- Fe₃CrCo₂O₈ (R3̄m, No. 166): rigid-ion Morse (force field) (remark: not the ground state) volume of the unit cell (hexagonal axes, Z = 3) 435.3 Å³
- FeCr₃Zr₂ (C2/m, No. 12): r2SCAN volume of the unit cell (12 atoms) 194.8 Å³, volume per atom 16.23 Å³
- BiMnF6 (P42/m): r2SCAN+U+rVV10 volume of the unit cell 196.5 Å³, number of formula units Z 2
- gold (Im3̄m, No. 229): MACE-MPA-0 (machine-learned potential) volume of the unit cell (2 atoms) 36.42 Å³
- Ga₅Mg (P6̄2m, No. 189): r2SCAN volume of the unit cell (6 atoms) 109.1 Å³
- Mg2ZrO4 (C2/m): r2SCAN volume of the unit cell 180.6 Å³, number of formula units Z 2
- HfScN₂ (P6₃/mmc, No. 194): OFR2 volume of the unit cell (Z = 2) 91.29 Å³
- SnSi₂Ge₃ (P3m1, No. 156): AM05 volume of the unit cell (6 atoms) 143.4 Å³
- Ti₅ZrC₆ (C2/m, No. 12): r2SCAN volume of the unit cell (Z = 2) 255.6 Å³
- Au₁₁Sr₃ (Immm, No. 71): r2SCAN volume of the unit cell (Z = 2) 624.1 Å³
- indium monoarsenide (Pa3̄, No. 205): LDA volume of the unit cell (16 atoms) 394.5 Å³, volume per atom 24.66 Å³
- SnPb₂MgTe₃S (Pm, No. 6): r2SCAN volume of the unit cell 245.8 Å³, number of atoms in the cell 8
- HfHgS₂ (R3̄m, No. 166): r2SCAN+D4 volume of the unit cell (hexagonal axes) 300.4 Å³, number of atoms in the cell 12
- Hf₂Ba₃S₇ (I4/mmm, No. 139): PBEsol volume of the unit cell (24 atoms) 611.9 Å³, volume per atom 25.50 Å³
- Tl2PdCl3Br (Amm2): MACE-MPA-0 (machine-learned potential) volume of the unit cell (14 atoms) 488.0 Å³
- KBSiS4 (I-4): r2SCAN volume of the unit cell (14 atoms) 312.3 Å³, volume per atom 22.30 Å³
- HfCuF₂ (I4̄, No. 82): r2SCAN volume of the unit cell (160 atoms) 2094 Å³, volume per atom 13.09 Å³
- Sn₂Tl₂Al₂La₃ (Cm, No. 8): r2SCAN volume of the unit cell (Z = 2) 514.2 Å³, volume per atom 28.57 Å³
- InTlP₂Se₆ (P1̄, No. 2): PBE0 (remark: it relaxed far from the starting structure) volume of the unit cell (20 atoms) 602.6 Å³
- AlB2-type tantalum diboride (P6/mmm, No. 191): vdW-DF-cx volume of the unit cell 27.43 Å³, number of atoms in the cell 3
- zinc-blende boron monophosphide (F4̄3m, No. 216): PET-MAD (a learned potential that was trained on r2SCAN), at its own relaxed structure and not DFT's volume of the unit cell (Z = 4) 93.60 Å³
- Ni₃Hf₂As₃ (Pnma, No. 62): r2SCAN volume of the unit cell 483.5 Å³, number of atoms in the cell 32, volume per atom 15.11 Å³
- ZnPbSeTe (P2/m, No. 10): PBEsol volume of the unit cell 203.6 Å³, number of formula units Z 2
- GaAcO₃ (Imma, No. 74): HSE06 volume of the unit cell (Z = 4) 245.0 Å³
- TiPtF₇ (Ccce, No. 68): r2SCAN+rVV10 volume of the unit cell 1075 Å³, number of formula units Z 8, volume per atom 14.93 Å³
- gallium monophosphide: vdW-DF2 volume of the unit cell (Z = 4) 178.7 Å³
- high quartz (silicon(IV) oxide): non-SCC DFTB (tight binding) volume of the unit cell (9 atoms) 117.2 Å³, volume per atom 13.02 Å³
- ScP₂Se₆ (R3, No. 146): r2SCAN+rVV10 volume of the unit cell (hexagonal axes, Z = 3) 698.8 Å³
- Al₅NbTi₂ (I4/mmm, No. 139): PET-OMAD-S (machine-learned potential) volume of the unit cell (Z = 2) 250.2 Å³
- K3La3Te2S4 (R-3m): r2SCAN+rVV10 volume of the unit cell (hexagonal axes) 1141 Å³, number of atoms in the cell 36
- B1 sodium fluoride: PET-OMAD-S (machine-learned potential) volume of the unit cell (Z = 4) 100.4 Å³
- Pr2TeS (R3m): r2SCAN+rVV10 volume of the unit cell (hexagonal axes) 339.0 Å³, number of atoms in the cell 12